Crystal, Symmetry, System, observed, Theory, Remark, Result
Ca2Ni4GeSi3, P-4m2, -, -, r2SCAN, -, dNN(Ni–Si) 2.31 Å; dNN(Ni–Ge) 2.36 Å; dNN(Ca–Ni) 3.04 Å
SrSbS2I, "P21/m, monoclinic", "(010) surface plane, t_film = 13.1 Å", -, PBEsol, -, surface electron affinity χ 3.23 eV
Ag5ZnGa, "P4/mmm, tetragonal", -, -, r2SCAN, -, mean imaginary part of the interband dielectric function from 800 to 2500 nm 26
cubic SiGe(110) with a MAX-phase Ti2AlN(0001) overlayer, -, -, -, r²SCAN+rVV10, this method failed a lab check: work of separation, work of separation W_sep 3.84 J m⁻²
ZnTe, P42/mnm, "(100) surface, 18.5 Å film", "ZnTe (cubic): surface ionisation energy 5.76 eV (298 K, photoelectric threshold)", PBEsol, -, surface ionization potential 5.28 eV
MgSc5Pt4, "P4/mmm, tetragonal", -, -, mBEEF, doubtful: it includes the strain energy of another functional's geometry, ΔEf -1.10 eV/atom
BaCaO2, "Pnma, orthorhombic", Ca antisite on the Ba site (Ca_Ba), -, r²SCAN with HSE06 band edges, -, "ZPL (e⁻ capture at q = +1) 3.62 eV; Franck–Condon shift for electron capture at charge +1 1.02 eV; average vibrational quantum for electron capture by a centre of charge +1 46 meV; S (Huang–Rhys, lower bound) for e⁻ capture at q = +1 22.4; classical electron capture barrier ΔEb (initial charge +1) 1.65 eV; luminescence band maximum for radiative capture of an electron by the defect with charge +1 2.60 eV"
Co3Ga2, "P4/mmm, tetragonal", -, -, r2SCAN, -, ΔEf -0.13 eV/atom
TiNiCuAl, "F-43m, cubic", at p = 8 GPa, -, vdW-DF-cx, -, lowest ω_opt(Γ) (< 0 if imaginary) 125.6 cm-1
YSnF7, "P21, monoclinic", -, -, r2SCAN, -, ε_inf 2.16; ε0 − ε∞ 4.15; index of refraction (n) 1.47; birefringence Δn 0.011; electronic zero-frequency reflectivity R(0) 0.036; high-frequency polarizability α∞ 8.92 Å³ per formula unit
Sr2Bi, "I4/mmm, tetragonal", -, -, r²SCAN+rVV10, -, electronic DOS at the Fermi energy 0.29 per eV per atom
K2LaPrS4, "P2/m, monoclinic", -, -, r²SCAN+rVV10, -, effective hole mass parallel to b 0.97 mₑ; a-axis hole effective mass 0.98 mₑ; out-of-plane hole effective mass (⊥ ab) 3.4 mₑ